First-principles data

[PBEsol+DMFT] Fe₂VC [No. 33]: electronic heat capacity coefficient γ = 15.924 mJ/(mol K²)
[r²SCAN] SnAuDy [No. 186] (remark: 4f levels left out): energy above hull = 58 meV/atom, states at Fermi level = 0.12 per eV per atom, unenhanced Sommerfeld coefficient = 0.84 mJ/(mol K²), density = 11.33 g/cm³, formation energy with spin-orbit coupling = -0.919 eV/atom
[GGA-PBEsol] Ca₂NBr (calcium nitride bromide) [No. 166]: mean linear thermal expansion coefficient at 300 K = 16.05 10⁻⁶/K, mean Grüneisen parameter at 300 K = 1.552, heat capacity at constant pressure at 300 K = 91.88 J/(mol K), entropy at 298.15 K = 114.56 J/(mol K)
[r²SCAN] RhPd9Cu2 [P4/mmm]: energy above hull = 29 meV/atom, cohesive energy = 4.19 eV/atom, states at Fermi level = 1.04 per eV per atom, unenhanced Sommerfeld coefficient = 29.5 mJ/(mol K²), density = 11.45 g/cm³
[r²SCAN] Co₆TiAs₄ [No. 187]: energy above hull = 124 meV/atom, cohesive energy = 4.27 eV/atom, states at Fermi level = 0.41 per eV per atom, unenhanced Sommerfeld coefficient = 10.6 mJ/(mol K²), density = 8.40 g/cm³
[r²SCAN] Cr4ZnC2As [P-6m2]: energy above hull = 102 meV/atom, cohesive energy = 4.21 eV/atom, states at Fermi level = 0.35 per eV per atom, unenhanced Sommerfeld coefficient = 6.48 mJ/(mol K²), density = 6.42 g/cm³
[PBEsol+DMFT] Ir₂RuW [No. 38]: electronic heat capacity coefficient γ = 3.880 mJ/(mol K²)
[r²SCAN] Co₆TaHf₅ [No. 71]: energy above hull = 19 meV/atom, cohesive energy = 6.04 eV/atom, states at Fermi level = 0.51 per eV per atom, unenhanced Sommerfeld coefficient = 14.4 mJ/(mol K²), density = 12.63 g/cm³, formation energy with spin-orbit coupling = -0.369 eV/atom
[r2SCAN+rVV10] Bi₂Ir [No. 58]: energy above hull = 26 meV/atom, cohesive energy = 4.26 eV/atom, states at Fermi level = 0.36 per eV per atom, unenhanced Sommerfeld coefficient = 2.55 mJ/(mol K²), density = 13.5 g/cm³, formation energy with spin-orbit coupling = 0.028 eV/atom
[PBEsol+DMFT] TiPd3 [I4/mmm]: electronic heat capacity coefficient γ = 5.136 mJ/(mol K²)
[PBEsol+DMFT] PbSn₃Co₂ [No. 42]: electronic heat capacity coefficient γ = 11.112 mJ/(mol K²)
[r²SCAN] CuPd₉Mn₂ [No. 123]: energy above hull = 12 meV/atom, cohesive energy = 4.20 eV/atom, states at Fermi level = 0.87 per eV per atom, unenhanced Sommerfeld coefficient = 24.6 mJ/(mol K²), density = 10.71 g/cm³
[PBEsol+DMFT] LaV2Si2C [P4/mmm]: electronic heat capacity coefficient γ = 11.670 mJ/(mol K²)
[PBEsol+DMFT] Hf2TiC3 [I4/mmm]: electronic heat capacity coefficient γ = 1.920 mJ/(mol K²)
[r2SCAN+rVV10] Pu₃AgTl₄S₈ [No. 166]: energy above hull = 41 meV/atom, cohesive energy = 4.21 eV/atom, states at Fermi level = 0.56 per eV per atom, unenhanced Sommerfeld coefficient = 21.1 mJ/(mol K²), density = 7.77 g/cm³, formation energy with spin-orbit coupling = -1.158 eV/atom
[PBEsol+DMFT] GaPd₃AuNi [No. 187]: electronic heat capacity coefficient γ = 8.568 mJ/(mol K²)
[r²SCAN] ZnCuYP₂ [No. 156]: vibrational entropy (50 K) = 13.5 J/(mol K), vibrational entropy (100 K) = 49.0 J/(mol K), vibrational entropy (200 K) = 110.5 J/(mol K), vibrational entropy (298 K) = 154.5 J/(mol K), vibrational entropy (600 K) = 237.5 J/(mol K), vibrational entropy (1000 K) = 300.5 J/(mol K)
[PBEsol+DMFT] Pd4CuAg [C2/m], on the lattice of Pd4CuIn: electronic heat capacity coefficient γ = 17.532 mJ/(mol K²)
[PBEsol+DMFT] Co₃Ir₂Ru₂ [No. 8]: electronic heat capacity coefficient γ = 52.066 mJ/(mol K²)
[r²SCAN] Zr3Ni2PtZn3 [P-62m]: energy above hull = 26 meV/atom, cohesive energy = 4.63 eV/atom, states at Fermi level = 0.62 per eV per atom, unenhanced Sommerfeld coefficient = 13.05 mJ/(mol K²), density = 8.96 g/cm³, formation energy with spin-orbit coupling = -0.575 eV/atom
[r²SCAN] Pt₂Ni₂Nb [No. 15]: energy above hull = 108 meV/atom, cohesive energy = 5.83 eV/atom, states at Fermi level = 0.83 per eV per atom, unenhanced Sommerfeld coefficient = 9.80 mJ/(mol K²), density = 14.47 g/cm³, formation energy with spin-orbit coupling = -0.407 eV/atom
[r²SCAN] Fe4PdPt15 [P4/mmm]: energy above hull = 0.0 meV/atom, cohesive energy = 5.65 eV/atom, states at Fermi level = 0.78 per eV per atom, unenhanced Sommerfeld coefficient = 37.0 mJ/(mol K²), density = 18.32 g/cm³, formation energy with spin-orbit coupling = -0.236 eV/atom
[PBEsol+DMFT] In₅Ti₄Sc (110) surface [No. 123], 8.5 Å thick: electronic heat capacity coefficient γ = 52.51 mJ/(mol K²)
[r²SCAN] PdNb₅ [No. 65]: energy above hull = 35 meV/atom, cohesive energy = 6.14 eV/atom, states at Fermi level = 0.79 per eV per atom, unenhanced Sommerfeld coefficient = 11.10 mJ/(mol K²), density = 9.07 g/cm³